First-principles data

Q: What does r²SCAN give for GaAl3As4 (Pm)?
A: The unit-cell volume is 182.8 Å³, the number of formula units Z is 1 and the volume per atom is 22.85 Å³.

Q: What does rev-vdW-DF2 give for carbon dioxide-III?
A: The unit-cell volume is 171.9 Å³ and the number of atoms in the cell is 12.

Task: estimate the HSEsol result for Cs3NdP2O8 (P21/m).
Answer: unit-cell volume 464.8 Å³ and number of formula units Z 2

Q: What does r²SCAN give for AgCuGeS2Te (Cm)?
A: The unit-cell volume is 275.1 Å³ and the number of formula units Z is 2.

Task: estimate the PET-OMat-S (machine-learned potential) result for Ge3Si3N8 (C2).
Answer: unit-cell volume 298.8 Å³ and number of atoms in the cell 28

Task: estimate the r²SCAN result for Ni12Fe3Ti (P4/mmm).
Answer: unit-cell volume (Z = 1) 176.0 Å³

Task: estimate the r2SCAN+rVV10 result for NaBi4S7 (P-3m1).
Answer: unit-cell volume (Z = 1) 300.8 Å³

Task: estimate the r2SCAN+rVV10 result for HfBeCs2Te4 (Fddd).
Answer: unit-cell volume 2574 Å³, number of atoms in the cell 64 and volume per atom 40.22 Å³

Q: What does GGA-PBEsol give for TiHf4CN4 (R3m)?
A: The unit-cell volume (hexagonal axes, 30 atoms) is 333.9 Å³ and the volume per atom is 11.13 Å³.

Task: estimate the GGA-PBE result for alpha-PbO2-type SnO2 (Pbcn) (remark: doubtful).
Answer: unit-cell volume 148.0 Å³ and number of atoms in the cell 12

Task: estimate the SCAN0 result for potassium hydrosulfide (I4/m).
Answer: unit-cell volume 485.4 Å³ and number of atoms in the cell 24

Task: estimate the WC result for tetragonal perovskite barium titanate.
Answer: unit-cell volume 63.45 Å³ and number of atoms in the cell 5

Q: What does GGA-PBEsol give for Pb2Se2VO8Cl (P21)?
A: The unit-cell volume is 433.8 Å³ and the number of atoms in the cell is 28.

Task: estimate the BKS (force field) result for stishovite (SiO2) (P42/mnm).
Answer: unit-cell volume 45.75 Å³, number of atoms in the cell 6 and volume per atom 7.625 Å³

Q: What does PET-OMat-S (machine-learned potential) give for Al2BiLaO6 (Fm-3m)?
A: The unit-cell volume is 438.3 Å³ and the number of atoms in the cell is 40.

Task: estimate the r²SCAN result for AuMoZr2 (Fm-3m).
Answer: unit-cell volume 305.0 Å³ and number of atoms in the cell 16

Q: What does HSE06 give for scandium niobate (C2/m)?
A: The unit-cell volume is 326.4 Å³ and the number of atoms in the cell is 24.

Task: estimate the r²SCAN result for Ni4Y2Si2AsP (Amm2).
Answer: unit-cell volume 295.5 Å³ and number of formula units Z 2

Task: estimate the r²SCAN result for CuInAu2Sb2 (R3m).
Answer: unit-cell volume (hexagonal axes) 415.1 Å³ and number of formula units Z 3

Task: estimate the GGA-PBEsol result for W2Mo (I4/mmm).
Answer: unit-cell volume (Z = 2) 93.53 Å³ and volume per atom 15.59 Å³

Q: What does r²SCAN give for Pb3Sb4O13 (R3m)?
A: The unit-cell volume (hexagonal axes) is 864.0 Å³ and the number of atoms in the cell is 60.

Q: What does r²SCAN give for Sr4AlTaO8 (Cmmm)?
A: The unit-cell volume is 378.8 Å³ and the number of atoms in the cell is 28.

Q: What does r2SCAN+rVV10 give for Mn2Ge (P63/mmc)?
A: The unit-cell volume is 81.40 Å³ and the number of formula units Z is 2.

Task: estimate the PET-MAD-S 1.6 (machine-learned potential) result for Cd3Be2SSe4 (Imm2).
Answer: unit-cell volume (Z = 2) 458.2 Å³